At the r2SCAN+DMFT at 600 K with a fixed double counting, paramagnetic, with an assumed rate for phonons level, intermetallic Fe8Ir (I4/mmm) shows an electrical resistivity ρ of the paramagnetic phase at 600 K from DMFT of 68 μΩ cm and a paramagnetic DMFT Seebeck coefficient at 600 K of 0.0 μV K⁻¹.